DFT results

[GGA-PBEsol] Ni4Co2Ac3B6C3 (space group I4/mmm): unit cell volume (Z = 2) = 430.2 Å³
[GGA-PBEsol] GaAlAsBi (space group I2_12_12_1): unit cell volume = 430.7 Å³, number of atoms in the cell = 16
[HSE06 hybrid DFT] AlCoMg2 (space group P6_3/mmc): unit cell volume (8 atoms) = 130.6 Å³, volume per atom = 16.32 Å³
[HSE06 hybrid DFT] Ge6MoWCo4 (space group I4/mmm): unit cell volume = 306.8 Å³, number of atoms in the cell = 24, volume per atom = 12.78 Å³
[SG4] CdZnCu4Ge2Te8 (space group C2): unit cell volume = 871.0 Å³, number of atoms in the cell = 32, volume per atom = 27.22 Å³
[r2SCAN meta-GGA] PdCa3Sr (space group Pm): unit cell volume (10 atoms) = 366.2 Å³, volume per atom = 36.62 Å³
[PET-MAD-S 1.6 (machine-learned potential)] ordered GaAs0.8Sb0.2 (space group Cm): unit cell volume = 478.9 Å³, number of atoms in the cell = 20, volume per atom = 23.95 Å³
[GGA-PBE] bismuth oxyselenide (Bi2O2Se) (space group I4/mmm): unit cell volume = 191.5 Å³, number of formula units Z = 2, volume per atom = 19.15 Å³
[revPBE] SnO2 (space group P6222): unit cell volume = 210.1 Å³, number of atoms in the cell = 9
[r2SCAN+SOC] LaScCS (space group R3m): unit cell volume (hexagonal axes, 12 atoms) = 230.7 Å³
[MACE-MPA-0 (machine-learned potential)] WMg3N4 (space group I-42m): unit cell volume = 212.9 Å³, number of atoms in the cell = 16, volume per atom = 13.31 Å³
[HSE03] chalcopyrite cadmium germanium diarsenide: unit cell volume (Z = 4) = 407.1 Å³, volume per atom = 25.44 Å³
[r2SCAN meta-GGA] PtPd2Ti2 (space group Cmcm): unit cell volume = 307.2 Å³, number of formula units Z = 4
[r2SCAN meta-GGA] La4Co4O11 (space group Pm): unit cell volume = 226.5 Å³, number of formula units Z = 1
[GGA-PBEsol] Na3BSeS2 (space group C2/c): unit cell volume = 602.3 Å³, number of atoms in the cell = 28
[optB88-vdW] A15 AuTi3: unit cell volume (8 atoms) = 131.8 Å³